Computed values

r2SCAN run on Sc2RuIr (P4/mmm) finished: volume of the conventional unit cell = 65.89 Å³, number of atoms in the cell = 4
MACE-MPA-0+D3(BJ) (machine-learned potential) run on BaAl2HfO6 (I-42m) finished: volume of the conventional unit cell = 217.6 Å³, number of formula units Z = 2
MACE-MPA-0 (machine-learned potential) run on FeRhAl2 (P4/mmm) finished: volume of the conventional unit cell (Z = 1) = 50.25 Å³
r2SCAN+rVV10 run on ZrNiSi2 (Cmcm) finished: volume of the conventional unit cell (16 atoms) = 231.0 Å³
r2SCAN run on Lu3Zn2P3O2 (P3m1) finished: volume of the conventional unit cell = 169.6 Å³, number of atoms in the cell = 10, volume per atom = 16.96 Å³
MACE-MPA-0 (machine-learned potential) run on ZnCdAl2Ga2O8 (C2/m) finished: volume of the conventional unit cell = 303.5 Å³, number of formula units Z = 2
r2SCAN+U run on LiFe3O4 (P1) finished: volume of the conventional unit cell = 77.20 Å³, number of formula units Z = 1
r2SCAN run on Tm3Ni13B2 (P6/mmm) finished: volume of the conventional unit cell = 220.5 Å³, number of atoms in the cell = 18